Calculated properties

Sc2NiGa8 intermetallic (P4/mmm) by GGA-PBE -> volume of the conventional unit cell 185.8 Å³, number of atoms in the cell 11, volume per atom 16.89 Å³
Pd3Mg intermetallic (Fmmm) by GGA-PBEsol -> volume of the conventional unit cell 239.3 Å³, number of formula units Z 4
OSSr2 (P4/mmm) by DFT-LDA -> volume of the conventional unit cell 87.00 Å³, number of atoms in the cell 4, volume per atom 21.75 Å³
barium iridium copper oxide Ba2IrCuO6 (Fm-3m) by GGA-PBEsol -> volume of the conventional unit cell 520.6 Å³, number of atoms in the cell 40, volume per atom 13.01 Å³